| crystal | space group | method | volume of the unit cell (9 atoms) [Å³] |
|---|---|---|---|
| CoIr2Si6 | P-3m1 | r2SCAN | 129.0 |